Calculated properties

| formula | space group | method | resistivity at 300 K [μΩ cm] |
|---|---|---|---|
| NbWMoC₃ | No. 8 | PBEsol | 23.7 |